DFT results

* Bi2TbO4Br in #123, Tb vacancy, Δμ at the growth limit of lowest defect ΔHf: r2SCAN with HSE06 band edges (remark: further charges may be stable) defect formation energy at mid-gap 4.90 eV
* MoCdTeO6 in #113, interstitial H, Δμ at the growth limit of lowest defect ΔHf: r2SCAN+rVV10 with HSE06 band edges defect formation energy at mid-gap 0.10 eV
* MgB2C2 in Cmce, B vacancy, site 8f at 0 0.09 0.22, in the growth that favours it most: r2SCAN with HSE06 band edges (remark: further charges may be stable) defect formation energy at mid-gap 4.34 eV
* MgCaSe2 in #166, Se interstitial, Δμ at the growth limit of lowest defect ΔHf: r2SCAN with HSE06 band edges defect formation energy at mid-gap 2.40 eV
* alpha-Zn2BaAs2, Li dopant on a Zn site, 4c site at fractional coordinates (0.1, 0.25, 0.05), growth optimized for forming this defect: r2SCAN with HSE06 band edges defect formation energy at mid-gap -0.34 eV
* La2OSeF2 in #166, F vacancy, 6c site at fractional coordinates (0, 0, 0.35), growth optimized for forming this defect: r2SCAN with HSE06 band edges defect formation energy at mid-gap -0.41 eV
* Ta2Bi4O11 in #2, Bi vacancy, Wyckoff 2i, x = 0.26, y = 0.37, z = 0.02, growth conditions giving the defect its lowest formation energy: r2SCAN with HSE06 band edges defect formation energy at mid-gap 0.61 eV
* thortveitite (Sc2Si2O7), F dopant on an O site, Wyckoff position 8j (0.24, 0.16, 0.21), chemical potential limit giving the lowest defect formation energy: r2SCAN with HSE06 band edges defect formation energy at mid-gap -0.03 eV
* calcium-ferrite-type Co2CaO4, Ca-on-Co antisite defect, 4c site at fractional coordinates (0.06, 0.25, 0.39), growth optimized for forming this defect: r2SCAN with HSE06 band edges (remark: further charges may be stable) defect formation energy at mid-gap 2.27 eV
* GaInAg2O4 in #164, Si dopant on a Ga site, in equilibrium with the competing phases the host would decompose into: r2SCAN with HSE06 band edges defect formation energy at mid-gap 1.63 eV
* Ge2Sb2Se5 in #164, Sb vacancy, Δμ at the growth limit of lowest defect ΔHf: r2SCAN+rVV10 with HSE06 band edges (remark: Its formation energy is below zero at every Fermi level, so either the crystal takes up this defect in bulk, or a competing phase that would limit it isn't listed) defect formation energy at mid-gap -1.05 eV
* alpha-Li2O, Na dopant on a Li site, Δμ at the growth limit of lowest defect ΔHf: r2SCAN with HSE06 band edges defect formation energy at mid-gap 0.86 eV
* Tl4SiS4 in #9, Br dopant on a S site, under growth conditions most conducive to the defect, on the 4a site at (0.35, 0.35, 0.63): r2SCAN+rVV10 with HSE06 band edges defect formation energy at mid-gap 0.58 eV
* BaSr2AlO4F in I4/mcm, S on F's site, in the growth that favours it most: r2SCAN with HSE06 band edges defect formation energy at mid-gap 1.78 eV
* LaSbO4 in #14, O vacancy, site 4e, (x, y, z) = (0.09, 0.12, 0.33), μ limit with the lowest defect E_form: r2SCAN with HSE06 band edges (remark: further charges may be stable) defect formation energy at mid-gap 1.54 eV
* GeAsS in #52, Se dopant on a S site, Δμ at the growth limit of lowest defect ΔHf: r2SCAN+rVV10 with HSE06 band edges (remark: further charges may be stable) defect formation energy at mid-gap -0.04 eV